Simulation summary

Zn13Rh (100) surface in No. 12, Zn termination above 2 Zn
functional: r2SCAN
surface energy per unit area: 1.11 J/m2

Ni6Fe5Ge (001) surface in No. 71, 10.5 Å thin film
functional: r2SCAN
surface energy per unit area: 2.55 J/m2

Ta2Ge (001) surface in No. 62, Ta termination above Ge
functional: r2SCAN
surface energy per unit area: 2.29 J/m2

CsSnFBr2 in P21/m, (010) surface, 13.1 Å film
functional: r2SCAN
surface energy per unit area: 0.16 J/m2

Sc4AsS3 (100) surface in No. 139, Sc4AsS3 termination above Sc4AsS3
functional: r2SCAN
surface energy per unit area: 0.64 J/m2

SnNi2Hf2 (100) surface in No. 136, 3.5 Å thin film
functional: HSE06
remark: doubtful: it includes the strain energy of another functional's geometry
surface energy per unit area: 2.06 J/m2

1T-MoS2 in P-3m1, (10-11) surface
functional: r²SCAN+rVV10
remark: perhaps lowered by a distortion
surface energy per unit area: 0.35 J/m2

GeWO4 (211) surface in No. 198
functional: r²SCAN+U
surface energy per unit area: 0.24 J/m2

orthorhombic dimanganese boride (112) surface
functional: r2SCAN
surface energy per unit area: 2.49 J/m2

WHf2Si2 (100) surface in No. 127, 13.2 Å thin film
functional: r2SCAN
surface energy per unit area: 2.74 J/m2

MgCuAgGeTe4 (121) surface in No. 82
functional: r²SCAN+rVV10
surface energy per unit area: 0.50 J/m2

Cu2ZnGaSi2P3S3 in P2, (101) surface
functional: r²SCAN+rVV10
remark: may be polar
surface energy per unit area: 0.98 J/m2

Rh5Cu in C2/m, (110) surface, 10.2 Å film
functional: AM05
remark: doubtful: it includes the strain energy of another functional's geometry
surface energy per unit area: 2.88 J/m2

GaInZnGeAs4 (100) surface in No. 82
functional: r2SCAN
surface energy per unit area: 0.84 J/m2

SnBeAsP (31-1) surface in No. 9
functional: r2SCAN
surface energy per unit area: 0.93 J/m2

La4Ge2Bi (301) surface in No. 122
functional: r2SCAN
surface energy per unit area: 0.87 J/m2

Pt2B in Pnnm, (010) surface, 13.9 Å film
functional: PET-OMat-S (machine-learned potential)
surface energy per unit area: 1.75 J/m2

Mg3BN3 (magnesium boronitride) in No. 194, (10-10) slab, Mg2N termination above Mg2B2N4
functional: r2SCAN
surface energy per unit area: 1.10 J/m2

cubic SnNi2U (110) surface, 6.8 Å thin film
functional: PET-OMat-S (machine-learned potential)
surface energy per unit area: 1.24 J/m2

Ga3PdMg3 (001) surface in No. 12, MgGa termination above Ga
functional: r2SCAN
surface energy per unit area: 0.85 J/m2

Cd3Zr3O (110) surface in No. 227
functional: r2SCAN
surface energy per unit area: 1.32 J/m2

AsS2 (10-1) surface in No. 4
functional: r²SCAN+rVV10
surface energy per unit area: 0.21 J/m2

ZrRuZn4 in F-43m, (311) surface
functional: r2SCAN
remark: may be polar
surface energy per unit area: 1.91 J/m2

LiTlSe2 in I-42d, (110) surface, 10.5 Å film
functional: HSE06
surface energy per unit area: 0.32 J/m2

In3Te2S (101) surface in No. 44
functional: r2SCAN
surface energy per unit area: 0.16 J/m2

CoWP (012) surface in No. 62, spin-restricted
functional: r²SCAN+rVV10
surface energy per unit area: 2.70 J/m2

RhTi5Sb3 (11-22) surface in No. 193
functional: PBEsol
surface energy per unit area: 1.38 J/m2

ZrAg3Te4 (111) surface in No. 215
functional: r2SCAN
surface energy per unit area: 0.39 J/m2

Ru6Mo (100) surface in No. 12, 8.4 Å thin film
functional: optB88-vdW
remark: doubtful: it includes the strain energy of another functional's geometry
surface energy per unit area: 3.14 J/m2

Cu2BaSb2 (100) surface in No. 129, 9.3 Å thin film
functional: HSE06
remark: doubtful: it includes the strain energy of another functional's geometry
surface energy per unit area: 0.65 J/m2

DyCsSb2Se5 (001) surface in No. 62
functional: r²SCAN+rVV10
surface energy per unit area: 0.30 J/m2

Y3AgO6 in P-1, (01-1) surface, ending in half a plane of AgO2 over Y
functional: r2SCAN
surface energy per unit area: 1.57 J/m2